Compound  Symmetry  Theory  Result
BaAlGeH  P3m1  PBEsol  cell volume V (Z = 1) 82.57 Å³
rhombohedral CrMo₃F₁₂  R3̄  PBE  cell volume V (hexagonal axes) 713.8 Å³; number of atoms in the cell 48; volume per atom 14.87 Å³
zinc-blende cadmium monoxide  -  r2SCAN  cell volume V (Z = 4) 132.2 Å³
trigonal CoPtAsO₆  P3̄1c  r²SCAN+U  cell volume V 185.8 Å³; number of formula units Z 2